Simulation summary

r2SCAN predicts that SnRhNi in #129 has a L* (CIELAB colour) of 78, an a* (CIELAB colour) of -1, a color parameter b* of 5 and a C* (CIELAB color) of 6. r2SCAN+rVV10 predicts that Hf2S2SeTe in #156 (lattice fixed to that of Ti2S2SeTe) has a D(E) averaged from about 0.2 eV below to about 0.2 eV above EF of 0.247 states/eV per atom. optB88-vdW predicts that AgAu3Sc2 in #99 has a D(E) averaged from about 0.4 eV below to about 0.4 eV above EF of 0.369 states/eV per atom. r2SCAN gives KSrRhH6 in F-43m (+1% biaxial strain in the (110) plane) an elastic strain energy of 0.560 meV per atom and an average in-plane stress (tensile positive) of 0.687 GPa. r2SCAN+rVV10 predicts that PaSe2BrCl in P-1 has an energy above the convex hull of 39 meV per atom, an energy of cohesion of 4.52 eV/atom and a mass density of 5.57 g cm⁻³. r2SCAN+rVV10 predicts that P6/mmm TaB2(0001) on P63/mmc InSe(0001) (remark: this method failed a lab check: work of separation) has a separation work of 1.87 J/m². r2SCAN gives Zn2HfMg in #123 a wavelength of the reflectance dip of 520 nm and a reflectivity at the bottom of the spectral dip of 48 %. r2SCAN gives PtMn2MoN in #123 a V/N of 12.9 A^3/atom. r2SCAN predicts that Cu6Pd2Ge in #12 has an unscreened plasma frequency of 5.51 eV, a square root of the mean-square Fermi velocity of 7.14 ×10⁵ m/s, a λ × ρ0 of 12.0 ×10⁻¹⁶ Ω m², a plasma frequency along the direction where it is lowest of 4.88 eV, an ωp,max of 6.30 eV and a figure of merit ρλ along the optimal transport axis of 9.44 ×10⁻¹⁶ Ω m². r2SCAN shifted to the HSE06 gap predicts that Ag6SeSCl2 in #1 has a calculated energy difference ΔE (absorption onset minus band gap) of 0.59 eV, a direct absorption edge (α = 10 μm⁻¹) of 3.00 eV, a direct optical absorption coefficient α at λ = 589 nm of 0.00 per μm and a maximum theoretical PV efficiency for a 0.5-micrometer-thick absorber (direct absorption only) of 12.7 %. r2SCAN predicts that Be2SeS in #65 has a V/N of 16.5 A^3/atom. r2SCAN gives Pb2Zn3P2O14Te2 in #14 an elastic tensor component C44 of 23.2 GPa, an elastic tensor component C55 of 31.5 GPa, an elastic tensor component C66 of 43.6 GPa, an elastic tensor component C15 of 6.1 GPa, an elastic tensor component C25 of 3.5 GPa and an elastic tensor component C35 of 2.0 GPa.